With r²SCAN+rVV10, we obtain for CaYAgTe3 (Pnma) (evaluated at temperature T = 300 K) a cubic anharmonic force as a percentage of the harmonic force at classical thermal displacements of 22, a four-phonon scattering as a percentage of all scattering of heat-carrying phonons of 7 and an off-diagonal contribution to lattice thermal conductivity in percent of 13.